First-principles data

Ag2NiScF7 (Imm2) | r2SCAN+U | conduction-band effective mass along a 0.60 m0 | electron effective mass along the b axis 0.61 m0 | electron effective mass me* along the c direction 0.62 m0
C8H9IO2 (No. 36) | r2SCAN+rVV10 | electron effective mass along the b axis 2.5 m0 | conduction-band effective mass along a 3.2 m0 | electron effective mass me* along the c direction 7.0 m0
Rb4EuBr6 (No. 167) | r2SCAN+rVV10 | conduction-band effective mass parallel to the ab plane 0.39 m0 | electron effective mass me* along the c direction 0.35 m0
Rb12O5F2 (No. 12) | r2SCAN+rVV10 | electron effective mass along the b axis 0.40 m0 | effective mass mn* for electrons 2° away from the c axis 0.41 m0 | me* at 2° from the (100) plane normal 0.44 m0
Ag2VCl5 (No. 44) | r2SCAN+U+rVV10 | electron effective mass me* along the c direction 12 m0 | electron effective mass along the b axis 12 m0 | conduction-band effective mass along a 35 m0
AgIn4AlSe8 (P-42m) | r2SCAN+rVV10 | conduction-band effective mass parallel to the ab plane 0.15 m0 | electron effective mass me* along the c direction 0.20 m0
Tl2UI4F2 (No. 12) | r2SCAN+U | electron effective mass along the b axis 39 m0
Cs3Ba2NpSe6 (No. 12) | r2SCAN+rVV10 | conduction-band effective mass along a 1.6 m0 | electron effective mass along the b axis 26 m0
BaGa(BO3)F2 (No. 176) | r²SCAN | conduction-band effective mass parallel to the ab plane 0.50 m0 | electron effective mass me* along the c direction 0.51 m0
Rb2KPb2F7 (No. 12) | r²SCAN | electron effective mass me* along the c direction 0.58 m0 | electron effective mass along the b axis 0.75 m0 | electron effective mass m* parallel to the reciprocal axis a* 0.89 m0
Mo3Se2S4 (No. 187) | r2SCAN+rVV10 | conduction-band effective mass parallel to the ab plane 0.44 m0
PbSe2 (No. 58) | r2SCAN+rVV10 | electron effective mass me* along the c direction 0.48 m0 | electron effective mass along the b axis 0.70 m0 | conduction-band effective mass along a 0.76 m0
Sn2Sb2Te4S (No. 164) | r2SCAN+rVV10 | conduction-band effective mass parallel to the ab plane 0.15 m0 | electron effective mass me* along the c direction 0.25 m0
LiSnF5 (No. 15) | r²SCAN | effective mass mn* for electrons 3° away from the c axis 0.69 m0 | me* at 3° from the (100) plane normal 0.92 m0 | electron effective mass along the b axis 0.94 m0
CdPuO2(TeO3)2 (No. 12) | r2SCAN+rVV10 | electron effective mass along the b axis 2.9 m0
C19H14F3OP (No. 2) | r2SCAN+rVV10 | electron effective mass at 24° from the a axis 3.5 m0 | effective mass of electrons (26° from the normal to the a–c plane) 14 m0 | effective mass mn* for electrons 14° away from the c axis 32 m0
Cs2KF3 (No. 71) | r²SCAN | conduction-band effective mass along a 0.44 m0 | electron effective mass along the b axis 0.47 m0 | electron effective mass me* along the c direction 0.48 m0
Ag3Zn2F8 (C2/m) | r²SCAN | me* at 15° from the (100) plane normal 17 m0 | electron effective mass along the b axis 21 m0
GaAlF6 (No. 148) | r²SCAN | conduction-band effective mass parallel to the ab plane 0.61 m0 | electron effective mass me* along the c direction 0.56 m0
Na2TlBiBr6 (No. 146) | r2SCAN+rVV10 | conduction-band effective mass parallel to the ab plane 1.8 m0 | electron effective mass me* along the c direction 1.7 m0
Zn4NiSe5 (No. 1) | r²SCAN | me* at 18° from the (100) plane normal 1.6 m0 | conduction-band effective mass at 15° to the b direction 2.3 m0 | out-of-plane (⊥ ab) electron effective mass m* 28 m0
Rb2PbZrSe4 (No. 10) | r2SCAN+rVV10 | electron effective mass along the b axis 0.29 m0 | effective electron mass at 2° to the [101] direction 1.4 m0 | effective electron mass at 7° to the [10−1] direction 14 m0
Fr2Al2Sb2O7 (No. 164) | r²SCAN | conduction-band effective mass parallel to the ab plane 0.65 m0 | electron effective mass me* along the c direction 1.7 m0
LiPaSeS2 (No. 11) | r²SCAN | electron effective mass along the b axis 4.8 m0 | electron effective mass me* along the c direction 7.0 m0 | electron effective mass m* parallel to the reciprocal axis a* 38 m0
Fr2MnH5 (No. 107) | r²SCAN | conduction-band effective mass parallel to the ab plane 1.5 m0 | electron effective mass me* along the c direction 4.1 m0
RaSn3S4 (No. 6) | r2SCAN+rVV10 | electron effective mass along the b axis 0.20 m0 | me* at 11° from the (100) plane normal 0.32 m0 | effective mass mn* for electrons 11° away from the c axis 2.5 m0
C10H22Cl4Cu2N2 (No. 14) | r2SCAN+rVV10 | electron effective mass along the b axis 1.4 m0 | me* at 8° from the (100) plane normal 1.4 m0 | effective mass mn* for electrons 8° away from the c axis 3.5 m0
Ag5(AsO4)Se (P4/nmm) | r²SCAN | conduction-band effective mass parallel to the ab plane 0.23 m0 | electron effective mass me* along the c direction 0.25 m0
C19H16BrOP (No. 4) | r2SCAN+rVV10 | me* along [10−1] 4.4 m0 | electron effective mass along the b axis 9.7 m0 | me* at 29° from the (100) plane normal 48 m0
CsYIn2Cl6 (R3) | r2SCAN+rVV10 | conduction-band effective mass parallel to the ab plane 1.2 m0 | electron effective mass me* along the c direction 0.72 m0
Tl2ZnNiF6 (P4/mmm) | r2SCAN+U | conduction-band effective mass parallel to the ab plane 0.83 m0 | electron effective mass me* along the c direction 1.3 m0
Dy4GaSbS9 (No. 41) | r²SCAN | electron effective mass along the b axis 1.9 m0 | electron effective mass me* along the c direction 2.7 m0 | conduction-band effective mass along a 7.9 m0